EAM (force field) run on TaWNiAl [No. 216] finished: G_VRH = 31.08 GPa, Young's modulus (Voigt–Reuss–Hill average) = 86.98 GPa, stiffness matrix element C11 = 159.0 GPa, stiffness matrix element C12 = 136.5 GPa, stiffness matrix element C44 = 59.48 GPa, ν (Hill average) = 0.399
PET-OMAD-S (machine-learned potential) run on CdAl4As4Te [R3m] finished: G_VRH = 27.22 GPa, Young's modulus (Voigt–Reuss–Hill average) = 71.02 GPa, stiffness matrix element C11 = 103.8 GPa, stiffness matrix element C12 = 39.23 GPa, stiffness matrix element C13 = 35.24 GPa, stiffness matrix element C33 = 118.3 GPa